Calculated properties

CaY₂Te₄ (P2/m, No. 10); AMSET without the carriers' screening of phonons (r2SCAN's bands fitted to HSE06's, with spin-orbit coupling); mobility of holes at 600 K by AMSET: 19 cm²/(V s); peak power factor with holes at 600 K by AMSET: 6.3 μW/(cm K²); Seebeck coefficient with 10¹⁹ holes per cm³ at 600 K by AMSET: 311 μV/K; peak figure of merit with holes at 600 K for an assumed lattice: 0.27; mobility of holes at 600 K by AMSET along the second-best axis: 22 cm²/(V s); rate at which polar phonons scatter holes in the pure crystal at 600 K: 191.9 per ps